When SnTiHf (I4mm) is calculated with HSE06, the volume of the conventional unit cell (6 atoms) is 119.6 Å³.

We ran revPBE on cubic perovskite CaRbF3 and found that its volume of the conventional unit cell is 96.70 Å³ and its number of formula units Z is 1.

We ran PBE on Ag2BaS2 (P-3m1) and found that its volume of the conventional unit cell is 122.8 Å³, its number of formula units Z is 1 and its volume per atom is 24.57 Å³.

When SnGa2Ca8 (C2/m) is calculated with r²SCAN, the volume of the conventional unit cell is 693.9 Å³ and the number of atoms in the cell is 22.

When Hg3Cd3SSe5 (P3m1) is calculated with PET-OMat-S+D3(BJ) (machine-learned potential), the volume of the conventional unit cell (Z = 1) is 342.5 Å³.

We ran r²SCAN on Pd3Ca2Li (R-3m) and found that its volume of the conventional unit cell (hexagonal axes, 18 atoms) is 335.0 Å³ and its volume per atom is 18.61 Å³.

When TiPd2Zn (I4/mmm) is calculated with PET-OMAD-S (machine-learned potential), the volume of the conventional unit cell (8 atoms) is 114.5 Å³.

We ran PBE on Pd2Ge (P63/mmc) and found that its volume of the conventional unit cell (Z = 2) is 92.01 Å³ and its volume per atom is 15.34 Å³.

When Al3Cu3Ni (R3m) is calculated with r²SCAN, the volume of the conventional unit cell (hexagonal axes, Z = 3) is 266.9 Å³.

When AgYGe (P63mc) is calculated with PET-OMAD-S (machine-learned potential), the volume of the conventional unit cell (Z = 2) is 121.8 Å³ and the volume per atom is 20.29 Å³.

When PtNb (Amm2) is calculated with r2SCAN+SOC, the volume of the conventional unit cell (Z = 6) is 198.7 Å³.

We ran HSE06 on hausmannite (Mn3O4) and found that its volume of the conventional unit cell (28 atoms) is 314.4 Å³.

We ran r²SCAN on KAsF6 (R-3) and found that its volume of the conventional unit cell (hexagonal axes) is 331.2 Å³ and its number of atoms in the cell is 24.

When Al2Te5 (I4/m) is calculated with r2SCAN+D3(BJ), the volume of the conventional unit cell (14 atoms) is 441.4 Å³ and the volume per atom is 31.53 Å³.

When CeB3H12 (Fm-3c) is calculated with r²SCAN, the volume of the conventional unit cell is 1536 Å³ and the number of formula units Z is 8.

We ran PET-OMAD-S (machine-learned potential) on Bi5Ga2In3 (R3m) and found that its volume of the conventional unit cell (hexagonal axes) is 1062 Å³ and its number of formula units Z is 3.

We ran r²SCAN on rock-salt CsF (Fm-3m) and found that its volume of the conventional unit cell is 217.3 Å³, its number of formula units Z is 4 and its volume per atom is 27.16 Å³.

We ran HSE06 on ZnSiO3 (P-1) and found that its volume of the conventional unit cell is 126.2 Å³, its number of atoms in the cell is 10 and its volume per atom is 12.62 Å³.

We ran HSE06+D3(BJ) on Pt2S2SeTe (Pm) and found that its volume of the conventional unit cell is 111.9 Å³ and its number of atoms in the cell is 6.

When GaLaSrO4 (I4mm) is calculated with MACE-MPA-0 (machine-learned potential), the volume of the conventional unit cell (Z = 2) is 190.7 Å³.

We ran PBEsol on PtCu3Mo4 (Fmm2) and found that its volume of the conventional unit cell (32 atoms) is 441.5 Å³.

When RhCoCuF6 (P312) is calculated with PBEsol, the volume of the conventional unit cell (Z = 1) is 107.1 Å³ and the volume per atom is 11.90 Å³.

When Dy2RePt3Si4 (P-4m2) is calculated with HSE06, the volume of the conventional unit cell is 169.9 Å³ and the number of formula units Z is 1.

When Ti5Hf4Ni9 (P31m) is calculated with r²SCAN, the volume of the conventional unit cell (Z = 1) is 260.2 Å³ and the volume per atom is 14.45 Å³.

We ran MACE-MPA-0 (machine-learned potential) on SnMgSe2 (P4/mmm) and found that its volume of the conventional unit cell (4 atoms) is 98.79 Å³ and its volume per atom is 24.70 Å³.

We ran r²SCAN on Bi2Mg3 (R-3c) and found that its volume of the conventional unit cell (hexagonal axes) is 864.4 Å³, its number of formula units Z is 6 and its volume per atom is 28.81 Å³.

When WAs2 (P6422) is calculated with r²SCAN, the volume of the conventional unit cell is 146.1 Å³ and the number of atoms in the cell is 9.

When AsTe (I4/mmm) is calculated with PET-OMat-S (machine-learned potential), the volume of the conventional unit cell is 222.3 Å³ and the number of atoms in the cell is 8.

We ran LDA on TaLi7S6 (R3) and found that its volume of the conventional unit cell (hexagonal axes) is 678.5 Å³ and its number of atoms in the cell is 42.

We ran PBEsol on ZnRu2Mn (R-3m) and found that its volume of the conventional unit cell (hexagonal axes, 12 atoms) is 153.9 Å³.

When ZrU4N5 (I4/m) is calculated with r²SCAN, the volume of the conventional unit cell (Z = 2) is 281.0 Å³.

We ran r2SCAN+rVV10 on C9H7I2Mo (P-1) and found that its volume of the conventional unit cell (38 atoms) is 497.4 Å³ and its volume per atom is 13.09 Å³.